First-principles data

## ScAu4 in I4/m
HSE06 results
volume of the conventional unit cell: 177.3 Å³
number of formula units Z: 2

## CsLaGe2O6 in P4/mmm
r2SCAN results
volume of the conventional unit cell (Z = 1): 119.7 Å³
volume per atom: 11.97 Å³

## Pt2Ag4Ga in I4/mmm
r2SCAN results
volume of the conventional unit cell: 226.8 Å³
number of formula units Z: 2

## MgHfIr2 in Fm-3m
PBEsol results
volume of the conventional unit cell (16 atoms): 252.6 Å³

## platinum
WC results
volume of the conventional unit cell (4 atoms): 60.96 Å³

## CaPt2AuB in P4mm
r2SCAN results
volume of the conventional unit cell: 81.10 Å³
number of atoms in the cell: 5

## Cs2SrOsO6 in Fm-3m
r2SCAN results
volume of the conventional unit cell (40 atoms): 674.8 Å³
volume per atom: 16.87 Å³

## TiTaIr4 in F-43m
PBE results
volume of the conventional unit cell: 385.4 Å³
number of formula units Z: 4

## LiY4RhSi4 in P21/m
r2SCAN results
volume of the conventional unit cell (20 atoms): 402.2 Å³

## MgHfMn2 in P4/mmm
r2SCAN results
volume of the conventional unit cell (4 atoms): 72.28 Å³
volume per atom: 18.07 Å³

## In2Ge in P-3
r2SCAN results
volume of the conventional unit cell: 1834 Å³
number of formula units Z: 24

## SnZnSe2 in I4/mcm
RPBE results
volume of the conventional unit cell (Z = 4): 389.8 Å³
volume per atom: 24.36 Å³

## SiO2 in Pna21
MACE-MPA-0 (machine-learned potential) results
volume of the conventional unit cell (Z = 4): 188.1 Å³

## Ge5SiN8 in F-43m
PET-OMat-S (machine-learned potential) results
volume of the conventional unit cell: 555.5 Å³
number of formula units Z: 4

## In2BiAs in I-42d
PBEsol results
volume of the conventional unit cell: 522.6 Å³
number of atoms in the cell: 16
volume per atom: 32.66 Å³

## ZrSeH2 in R3m
r2SCAN results
volume of the conventional unit cell (hexagonal axes): 148.3 Å³
number of formula units Z: 3